## BiSc6S4 (Cmcm)
r2SCAN meta-GGA results
K0: 91 GPa

## BaFe2(P2O7)2 (C2/c)
r2SCAN+U results
E_above_hull: 8 meV/atom
crystal density: 3.76 g/cc

## zinc blende BP(110) (F-43m), terminated by BP over BP
r2SCAN meta-GGA results
empty surface state depth below EC: 0.79 eV
isotropic surface stress f (tensile positive): 0.0 N/m

## ordered Ba0.75Sr0.0625Ca0.1875 (P4/mmm)
r2SCAN meta-GGA results
net magnetization: 0.008 T
electron spin polarisation at εF: 18 %

## TcCl6 (P-31m)
BEEF-vdW results
magnetic moment per atom: 0.14 Bohr magnetons per atom

## Hf3Zr2Ge3 (P63/mcm)
r2SCAN meta-GGA results
resistivity–mean free path product along the worst axis: 30.1 ×10⁻¹⁶ Ω m²

## ordered LiBa0.5Ca0.5P (P-3m1)
DFT-LDA results
remark: doubtful
average electronic part of the relative permittivity: 9.395
orientationally averaged refractive index in the long-wavelength limit: 3.065

## LaGaF6 (Fm-3m), conduction electrons
r2SCAN + SOC results
remark: The electrons are so heavy that they may hop rather than move in bands, which the calculation assumes
maximum power factor per unit relaxation time (PF/τ) at room temperature: 0.24 ×10¹⁰ W/(m K² s)
maximum power factor per unit relaxation time (PF/τ) at 600 K: 0.24 ×10¹⁰ W/(m K² s)
maximum power factor per unit relaxation time (PF/τ) at 900 K: 0.35 ×10¹⁰ W/(m K² s)

## Na2CuF4 (P2_1/c), T = 300 K
r2SCAN meta-GGA results
intragranular κ_lat along the a axis (grain size 100 nm): 2.2 W m⁻¹ K⁻¹
lattice contribution to the thermal conductivity along b within one grain of size 100 nm: 1.9 W m⁻¹ K⁻¹
lattice contribution to the thermal conductivity along c within one grain of size 100 nm: 1.9 W m⁻¹ K⁻¹

## Ba3YInSb4 (P2_12_12_1)
HSE06 hybrid DFT results
V/N: 38.8 Å3/atom

## wurtzite GaN (P6_3mc), N-vacancy-assisted migration of N-site F, q = +3
HSE06 hybrid DFT results
remark: The guest and the vacancy have formal charges of one sign, so they may repel, and be kept together only by the definition
2D migration barrier in the (0 0 1) plane: 3.42 eV
highest TS energy among impurity hops: 3.22 eV

## Y3Ni2CuAl3 (P-62m)
r2SCAN+rVV10 results
ΔHf: -0.56 eV atom⁻¹

## BaSrZnGe (R3m)
DFT (PBEsol) results
lowest ω_opt(Γ) (< 0 if imaginary): 63.75 cm-1

## Ce4US10 (I4/m)
r2SCAN meta-GGA results
magnetic moment on the uranium atom: 1.77 μ_B

## Na2CdSn (P6_3/mmc)
r2SCAN meta-GGA results
Cd 4d PDOS per atom integrated over occupied states: 10
DOS-weighted average of E − EF over occupied Cd 4d states: -9.36 eV
Sn 5s PDOS per atom integrated over occupied states: 1.7
DOS-weighted average of E − EF over occupied Sn 5s states: -7.27 eV
Sn 5p PDOS per atom integrated over occupied states: 4.1
DOS-weighted average of E − EF over occupied Sn 5p states: -1.94 eV

## Na2Co(HPO3)2 (P2_12_12_1)
r2SCAN+U shifted to the HSE06 gap results
refractive index extrapolated to infinite wavelength: 1.61
high-frequency dielectric constant ε∞: 2.60
index of refraction at 589 nm: 1.63
long-wavelength Δn: 0.009
Δn(589 nm): 0.009
νd: 59

## Sb2AsSe2 (C2/m), hole-type charge carriers
HSE06 + SOC results
S at carrier concentration 1e+18 cm⁻³ and T = 900 K: -79 μV/K
S at carrier concentration 1e+19 cm⁻³ and T = 900 K: 104 μV/K
S at carrier concentration 1e+20 cm⁻³ and T = 900 K: 179 μV/K
S at carrier concentration 1e+21 cm⁻³ and T = 900 K: 79 μV/K

## LaTi2Ga2 (I4/mmm)
r2SCAN+SOC results
theoretical VBM–CBM gap: 0.00 eV

## AlSi3C3N (Pm)
at 0 K, r2SCAN results
max. clamped EO coefficient rij: 0.86 pm/V
largest n³r at constant strain: 13.1 pm/V
max. n³r^S/ε (ε parallel to the field): 1.21 pm/V

## Ba2Lu2O5 (Ima2)
r2SCAN meta-GGA results
largest ωLO among the polar modes: 657 cm-1

## Ba3Lu2OsO9 (P-3m1)
r2SCAN meta-GGA results
N_5d(EF) of Ba in states/(eV·Ba atom): 0.075
N_5d(EF) of Lu in states/(eV·Lu atom): 0.032
N_4f(EF) of Lu in states/(eV·Lu atom): 0.034
N_5d(EF) of Os in states/(eV·Os atom): 2.66
N_2p(EF) of O in states/(eV·O atom): 0.32

## ScCo4B4 (P42/nmc)
r2SCAN meta-GGA results
Sc 3d PDOS per atom integrated over occupied states: 1.8
DOS-weighted average of E − EF over occupied Sc 3d states: -2.96 eV
Co 3d PDOS per atom integrated over occupied states: 7.8
DOS-weighted average of E − EF over occupied Co 3d states: -2.56 eV
B 2p PDOS per atom integrated over occupied states: 2.7
DOS-weighted average of E − EF over occupied B 2p states: -4.81 eV

## LaAgIn3 (I4mm)
r2SCAN meta-GGA results
K0: 66 GPa

## Er5Pt2Bi (I4/mcm)
r2SCAN meta-GGA results
electronic DOS at the Fermi energy: 0.73 per eV per atom